Calculated properties

Ca3HgTl (space group Pmc21) / DFT (r2SCAN) / net magnetic moment: 0.0 μB/atom
ordered Hf0.5Zr0.5Se2 (space group P21/m), free-standing 2D crystal, number of layers: 2 / DFT (LDA) / cleavage energy: 0.3 J/m2